With r²SCAN+rVV10, we obtain for Ca$_{2}$Ge(100) (Pnma)/ZrSe$_{2}$(0001) (P$\bar{3}$m1) an interfacial work of separation of 1.07 J/m2 and a shortest distance across the interface of 2.85 Å.
With r2SCAN meta-GGA, we obtain for Ba$_{3}$Ag$_{3}$In [Cmcm, no. 63] a C$_{44}$ of 12.6 GPa, a C$_{55}$ of 12.5 GPa and a C$_{66}$ of 12.2 GPa.
Calculations on the (112) surface of UCo$_{2}$P$_{2}$ [P4/nmm, no. 129] (Co-terminated, with P beneath) with r2SCAN meta-GGA yield a local magnetic moment of the topmost U atoms of 2.14 Bohr magnetons and a local magnetic moment of the topmost Co atoms of 0.36 Bohr magnetons.
Calculations on SrMgBiI [R$\bar{3}$m, no. 166] with r²SCAN shifted to the HSE06 gap + spin-orbit coupling yield a long-wavelength refractive index of 2.65, a high-frequency relative permittivity of 7.03, a real part of the complex refractive index at 589 nm of 3.09, a double refraction at long wavelengths of 0.100, a birefringence Δn at 589 nm of 0.133 and a photon energy at which the direct absorption coefficient reaches 1 μm⁻¹ of 1.57 eV.